* wurtzite GaSb in P63mc: PET-OMAD-S (machine-learned potential) lowest optical phonon at the zone centre (negative if imaginary) 40.07 cm⁻¹, mean linear thermal expansion coefficient at 300 K 7.257 10⁻⁶/K, thermal expansion coefficient across the c axis at 300 K 7.460 10⁻⁶/K, thermal expansion coefficient along the c axis at 300 K 6.850 10⁻⁶/K, mean Grüneisen parameter at 300 K 0.748, heat capacity at constant pressure at 300 K 47.92 J/(mol K) [measured: GaSb (F-43m): Grüneisen parameter = 0.75 (high-temperature value, thermal expansion), heat capacity = 48.5 J/(mol K) (298.15 K); GaSb (cubic, F-43m): linear thermal expansion coefficient = 6.1 10⁻⁶/K (single crystal, 300 K); GaSb (zincblende, F-43m): linear thermal expansion coefficient = 6.9 10⁻⁶/K (300 K)]
* 6H-Ba3YRu2O9: r2SCAN vibrational entropy (50 K) 36 J/(mol K), vibrational entropy (100 K) 114 J/(mol K), vibrational entropy (200 K) 258 J/(mol K), vibrational entropy (298 K) 372 J/(mol K), vibrational entropy (600 K) 604 J/(mol K), vibrational entropy (1000 K) 789 J/(mol K)
* CaLaCu2 in Amm2, #38: r2SCAN energy above hull 33 meV/atom, cohesive energy 3.56 eV/atom, states at Fermi level 0.78 per eV per atom, unenhanced Sommerfeld coefficient 7.32 mJ/(mol K²), density 5.22 g/cm³
* ScNb2B4 in Immm, #71: r2SCAN energy above hull 11 meV/atom, cohesive energy 6.82 eV/atom, states at Fermi level 0.23 per eV per atom, unenhanced Sommerfeld coefficient 3.78 mJ/(mol K²), density 6.05 g/cm³
* Ca2SnPtO6 in C2/m, #12: PBEsol mean electronic relative permittivity 5.340, mean linear thermal expansion coefficient at 300 K 8.369 10⁻⁶/K, mean Grüneisen parameter at 300 K 1.377, heat capacity at constant pressure at 300 K 196.1 J/(mol K), entropy at 298.15 K 188.7 J/(mol K), long-wavelength refractive index (mean over directions) 2.311
* CuTi4N2S in P-6m2: r2SCAN energy above hull 110 meV/atom, cohesive energy 5.75 eV/atom, states at Fermi level 0.60 per eV per atom, unenhanced Sommerfeld coefficient 11.28 mJ/(mol K²), density 5.35 g/cm³
* Ir2VGa in P4/mmm, #123: r2SCAN energy above hull 7 meV/atom, cohesive energy 5.99 eV/atom, states at Fermi level 0.39 per eV per atom, unenhanced Sommerfeld coefficient 3.64 mJ/(mol K²), density 15.2 g/cm³, formation energy with spin-orbit coupling -0.535 eV/atom
* VB4 in Immm, #71: PBEsol+DMFT electronic heat capacity coefficient γ 4.360 mJ/(mol K²)
* Pd6AgSn in P4/mmm: r2SCAN energy above hull 30 meV/atom, cohesive energy 4.10 eV/atom, states at Fermi level 0.73 per eV per atom, unenhanced Sommerfeld coefficient 13.68 mJ/(mol K²), density 11.41 g/cm³, formation energy with spin-orbit coupling -0.252 eV/atom
* YAu8In2 in C2/m: r2SCAN energy above hull 39 meV/atom, cohesive energy 3.65 eV/atom, states at Fermi level 0.30 per eV per atom, unenhanced Sommerfeld coefficient 7.9 mJ/(mol K²), density 14.63 g/cm³, formation energy with spin-orbit coupling -0.351 eV/atom
* TiCuSiP in P4/nmm: PBEsol+DMFT electronic heat capacity coefficient γ 2.664 mJ/(mol K²)
* U4P3Se in Pmmm: r2SCAN energy above hull 16 meV/atom, cohesive energy 5.70 eV/atom, states at Fermi level 0.52 per eV per atom, unenhanced Sommerfeld coefficient 9.92 mJ/(mol K²), density 9.90 g/cm³, formation energy with spin-orbit coupling -1.386 eV/atom
* BaZn2Sn2 in I4/mmm: r2SCAN energy above hull 30 meV/atom, cohesive energy 2.74 eV/atom, states at Fermi level 0.28 per eV per atom, unenhanced Sommerfeld coefficient 3.35 mJ/(mol K²), density 6.59 g/cm³, formation energy with spin-orbit coupling -0.437 eV/atom [measured: BaZn2Sn2 (CaBe2Ge2 type, P4/nmm): density = 6.63 g/cm³ (measured density)]
* Pb2CdI6 in P-31m, #162: r²SCAN+rVV10 vibrational entropy (50 K) 135.0 J/(mol K), vibrational entropy (100 K) 263.7 J/(mol K), vibrational entropy (200 K) 411.3 J/(mol K), vibrational entropy (298 K) 499.5 J/(mol K), vibrational entropy (600 K) 656.1 J/(mol K), vibrational entropy (1000 K) 770.4 J/(mol K)
* Ca3Ir3Zn in Cmcm, #63: r2SCAN energy above hull 22 meV/atom, cohesive energy 4.65 eV/atom, states at Fermi level 0.46 per eV per atom, unenhanced Sommerfeld coefficient 7.56 mJ/(mol K²), density 8.44 g/cm³, formation energy with spin-orbit coupling -0.484 eV/atom
* 4H-SiC in P63mc, at 2.5 GPa: PBEsol entropy at 298.15 K 16.988 J/(mol K) [measured: SiC (phase not stated) at ambient pressure: standard entropy = 3.95 cal/(mol K) (298 K)]
* Nb3Co2Si in Fd-3m, #227: r2SCAN vibrational entropy (50 K) 12.6 J/(mol K), vibrational entropy (100 K) 49.2 J/(mol K), vibrational entropy (200 K) 120.6 J/(mol K), vibrational entropy (298 K) 172.8 J/(mol K), vibrational entropy (600 K) 272.4 J/(mol K), vibrational entropy (1000 K) 347.4 J/(mol K)
* Ni12Al3Ge in P4/mmm: r2SCAN energy above hull 1 meV/atom, cohesive energy 4.78 eV/atom, states at Fermi level 0.59 per eV per atom, unenhanced Sommerfeld coefficient 22.2 mJ/(mol K²), density 8.11 g/cm³
* MgPtZn3 in Cmcm, #63: r2SCAN energy above hull 105 meV/atom, cohesive energy 2.72 eV/atom, states at Fermi level 0.29 per eV per atom, unenhanced Sommerfeld coefficient 3.40 mJ/(mol K²), density 8.53 g/cm³, formation energy with spin-orbit coupling -0.350 eV/atom
* HfZrAgAu in P4mm, #99: r2SCAN energy above hull 0.0 meV/atom, cohesive energy 4.95 eV/atom, states at Fermi level 0.51 per eV per atom, unenhanced Sommerfeld coefficient 4.84 mJ/(mol K²), density 12.16 g/cm³, formation energy with spin-orbit coupling -0.377 eV/atom
* SrCo3Ga2 in P6/mmm, #191: PBEsol+DMFT electronic heat capacity coefficient γ 71.10 mJ/(mol K²)
* Na2Er2O(BO3)2 in P21/c, #14: r2SCAN vibrational entropy (50 K) 16 J/(mol K), vibrational entropy (100 K) 64 J/(mol K), vibrational entropy (200 K) 165 J/(mol K), vibrational entropy (298 K) 248 J/(mol K), vibrational entropy (600 K) 429 J/(mol K), vibrational entropy (1000 K) 581 J/(mol K)
* Rh4InAs3 in Imm2, #44: r2SCAN energy above hull 0.0 meV/atom, cohesive energy 4.64 eV/atom, states at Fermi level 0.24 per eV per atom, unenhanced Sommerfeld coefficient 4.48 mJ/(mol K²), density 9.50 g/cm³
* AgPt3 in Pmmm, #47: PET-OMAD-S (machine-learned potential) lowest optical phonon at the zone centre (negative if imaginary) 79.44 cm⁻¹, mean linear thermal expansion coefficient at 300 K 9.734 10⁻⁶/K, mean Grüneisen parameter at 300 K 2.396, heat capacity at constant pressure at 300 K 98.64 J/(mol K), entropy at 298.15 K 160.68 J/(mol K)